Within MACE-MPA-0 (machine-learned potential), O6TeW [Fm-3m, No. 225] is found to have a unit cell volume of 450.9 Å³, a number of atoms in the cell of 32 and a volume per atom of 14.09 Å³.
ClFOPb2 [Cmme, No. 67] was studied in r2SCAN meta-GGA, where its unit-cell volume (20 atoms) equals 420.8 Å³ and its volume per atom equals 21.04 Å³.
AuBa2IrZn6 [Fm-3m, No. 225] was studied in r2SCAN meta-GGA, where its cell volume (Z = 4) equals 945.2 Å³ and its volume per atom equals 23.63 Å³.
Br12CZr6 [R-3, No. 148] was studied in r2SCAN+rVV10, where its cell volume V (hexagonal axes, 57 atoms) equals 1491 Å³.
α-tin was studied in WC, where its cell volume (8 atoms) equals 283.9 Å³.
Al2InSb3 [P3m1, No. 156] was studied in DFT (PBEsol), where its conventional cell volume (Z = 1) equals 186.1 Å³ and its volume per atom equals 31.02 Å³.
CoMo2Ti3 [P4/mmm, No. 123] was studied in DFT (PBEsol), where its unit cell volume equals 86.63 Å³ and its number of atoms in the cell equals 6.
Within r2SCAN meta-GGA, Bi2Tc2O7 [I-42d] is found to have a unit cell volume of 577.7 Å³ and a number of formula units Z of 4.
Within MACE-MPA-0 (machine-learned potential), Bi2Ni [P31m, No. 157] is found to have a cell volume of 223.4 Å³ and a number of formula units Z of 3.
Within SevenNet-l3i5 (machine-learned potential), BGaP2 [P3m1, No. 156] is found to have a volume of the conventional unit cell (4 atoms) of 63.57 Å³.
BaBe2O4Zn [P-62c, No. 190] was studied in r2SCAN meta-GGA, where its cell volume V (Z = 2) equals 193.4 Å³ and its volume per atom equals 12.09 Å³.
Within r2SCAN meta-GGA, Al2AsSb [P3m1, No. 156] is found to have a cell volume of 104.3 Å³ and a number of formula units Z of 1.
B6OS6 [P-3m1, No. 164] was studied in r2SCAN+rVV10, where its unit cell volume (Z = 1) equals 175.8 Å³.
AsBiCd3 [Cmme, No. 67] was studied in DFT-LDA, where its volume of the conventional unit cell (20 atoms) equals 527.8 Å³ and its volume per atom equals 26.39 Å³.
Within DFT (PBEsol), RhSr2Zn [Amm2, No. 38] is found to have a unit cell volume (8 atoms) of 217.5 Å³.
Within DFT (PBEsol), NpCo2 [Fd-3m] is found to have a unit cell volume of 312.5 Å³ and a number of atoms in the cell of 24.